Simulation summary

## ThCe3Cs3Se8 in R-3m, #166
r²SCAN+rVV10 results
net magnetization: 0.1 Bohr magnetons per atom

## Fe2SrOS2 in Pmmn, #59
r²SCAN + spin-orbit coupling results
orbital moment μL of Fe for b-axis magnetisation: 0.051 μB
orbital magnetic moment of iron with spins along [−0.92 0 1]: 0.040 μB

## BeCdTe2 in Cm, #8, p-type carriers
HSE06 + spin-orbit coupling results
Seebeck coefficient at 300 K and a carrier concentration of 1e+18 cm⁻³: 375 μV K⁻¹
Seebeck coefficient at 300 K and a carrier concentration of 1e+19 cm⁻³: 193 μV K⁻¹
Seebeck coefficient at 300 K and a carrier concentration of 1e+20 cm⁻³: 74 μV K⁻¹
Seebeck coefficient at 300 K and a carrier concentration of 1e+21 cm⁻³: 33 μV K⁻¹

## sulfur(II) chloride in P212121, #19
hybrid DFT (HSE06) results
calculated band-gap energy: 3.2 eV

## C10H17N3O5 in P-1, #2
DFT (r2SCAN) results
r2SCAN gap without SOC: 3.52 eV

## PbZnTe2 in R-3m, at 0.5 GPa
DFT (r2SCAN) results
lattice parameter along the a axis: 4.281 Å
c-axis lattice parameter: 21.55 Å
calculated density: 7.686 g cm⁻³
average nearest-neighbor distance: 2.984 Å
smallest first-neighbour distance of tellurium: 2.906 Å
largest Te–ligand distance in the first coordination shell: 3.220 Å

## Ta2TiS6 in C2/m, #12
r²SCAN+rVV10 results
Ti 3d PDOS at EF (states/eV/Ti atom): 0.93
Ta 5d PDOS at EF (states/eV/Ta atom): 0.85
S 3p PDOS at EF (states/eV/S atom): 0.15

## Ti4V2C3As3 in C2/c
DFT (r2SCAN) results
ρλ product along the least favorable axis: 20.8 ×10⁻¹⁶ Ω m²

## Na2Zn(SeO4)2·2H2O in P-1, #2
DFT (r2SCAN) results
remark: without LO-TO splitting
highest Γ-point phonon frequency: 3379 cm^-1

## ZrNaRbO3 in C2/c, #15
DFT (r2SCAN) results
modulus of the sodium nuclear quadrupole coupling e²Qq/h: 0.850 MHz
highest Na NQR frequency: 0.462 MHz
EFG tensor eigenvalue Vzz for Zr: -5.18 ×10²¹ V/m²
EFG asymmetry parameter η at the Zr site: 0.93
modulus of the zirconium nuclear quadrupole coupling e²Qq/h: 22.1 MHz
highest Zr NQR frequency: 5.91 MHz

## ZnCaP in C2/m, #12
DFT (r2SCAN) results
rms displacement of Ca along the a axis at 298 K: 0.086 Å
rms displacement u_rms of Ca along [010] at T = 298 K: 0.100 Å
rms vibrational amplitude of calcium in the c direction at 298 K: 0.108 Å
rms displacement of Zn along the a axis at 298 K: 0.090 Å
rms displacement u_rms of Zn along [010] at T = 298 K: 0.101 Å
rms vibrational amplitude of zinc in the c direction at 298 K: 0.101 Å

## Cu2YBaO5 in P4/mmm, #123
DFT (r2SCAN) results
net magnetization: 0.0 Bohr magnetons per atom